formula, space group, method, result
tetragonal MgTa4Ru5, #123, r²SCAN, Curie temperature 134 K; mean field temperature 215 K; Curie Weiss temperature 196 K; magnon bandwidth 318 meV
monoclinic Ba3Zn2P4, #12, r2SCAN+rVV10, bulk modulus 52 GPa